Computed values

Task: estimate the HSE06 hybrid DFT result for the indium vanadium oxide InV3O9 [#15].
Answer: theoretical band gap 4.2 eV

Task: estimate the HSE06 hybrid DFT result for HfSb2 [Pnma].
Answer: theoretical band gap 0.0 eV

Task: estimate the HSE06 hybrid DFT result for the radium molybdenum oxide Ra4Mo3O10 [#71].
Answer: theoretical band gap 0.0 eV

Q: What does Hartree-Fock give for TlCrIO6 [#5] (spins parallel) (remark: doubtful)?
A: The theoretical band gap is 8.2 eV.

Task: estimate the DFT (PBEsol) result for Ba2SeS3 [#1].
Answer: theoretical band gap 1.0 eV

Q: What does DD-RSH-CAM give for CO2 [Pa-3]?
A: The theoretical band gap is 12.7 eV.

Task: estimate the MGGAC result for the Mg-Cd-Pt-In compound MgCdPt2In2 [#115].
Answer: theoretical band gap 0.0 eV

Q: What does HSE06 hybrid DFT give for the strontium silver lead chloride Sr2AgPbCl8 [#2]?
A: The theoretical band gap is 1.5 eV.